{"formula": "Nb2Ni5", "sg": "Ibam", "xc": "r2SCAN meta-GGA", "volume of the unit cell (Z = 4) [Å³]": 350.6}
{"formula": "CsCl-type AlSc", "xc": "optB88-vdW", "unit cell volume [Å³]": 38.37, "number of formula units Z": 1, "volume per atom [Å³]": 19.18}
{"formula": "Y2AgGa", "sg": "Amm2", "xc": "MS-PBEl", "unit cell volume [Å³]": 195.3, "number of atoms in the cell": 8}
{"formula": "Ga2NP", "sg": "P3m1", "xc": "MACE-MPA-0 (machine-learned potential)", "unit-cell volume [Å³]": 64.38, "number of formula units Z": 1}
{"formula": "Al4SrZn3", "sg": "P4/mmm", "xc": "r2SCAN meta-GGA", "volume of the unit cell (Z = 1) [Å³]": 153.4}
{"formula": "MnO6Pa2", "sg": "C2/c", "xc": "r2SCAN meta-GGA", "unit-cell volume [Å³]": 454.0, "number of atoms in the cell": 36, "volume per atom [Å³]": 12.61}
{"formula": "AuBa2S6Sc", "sg": "Fm-3m", "xc": "DFT (PBEsol)", "unit-cell volume (Z = 4) [Å³]": 924.2}
{"formula": "In3PdPt2Zn3Zr3", "sg": "Imm2", "xc": "r2SCAN+SOC", "cell volume V [Å³]": 428.2, "number of formula units Z": 2}